Simulation summary

PBE+D3(BJ) predicts that tetragonal Sn5Zn3O8 in P4mm has a unit-cell volume of 270.7 Å³ and a number of atoms in the cell of 16. PET-OMat-S (machine-learned potential) predicts that orthorhombic CdZnBa4 in Cmmm has a cell volume of 549.3 Å³ and a number of atoms in the cell of 12. DFT (LDA) gives trigonal U2PN2 in P-3m1 a cell volume V (5 atoms) of 76.40 Å³. DFT-r2SCAN predicts that rhombohedral RhAl4F15 in R32 has a volume of the conventional unit cell (hexagonal axes) of 1302 Å³ and a number of atoms in the cell of 120. DFT-PBEsol predicts that cubic ZnO in F-43m has a cell volume of 93.74 Å³, a number of atoms in the cell of 8 and a volume per atom of 11.72 Å³. PET-OMat-S (machine-learned potential) gives rhombohedral SnGe4SiN8 in R3m a volume of the unit cell (hexagonal axes) of 440.2 Å³ and a number of formula units Z of 3. DFT-PBE gives GdTaP2Cl2 in R-3m a volume of the conventional unit cell (hexagonal axes) of 396.6 Å³ and a number of atoms in the cell of 18. DFT-r2SCAN gives tetragonal Sn2Mg2Ba in P4/nmm a conventional cell volume of 588.2 Å³ and a number of atoms in the cell of 20.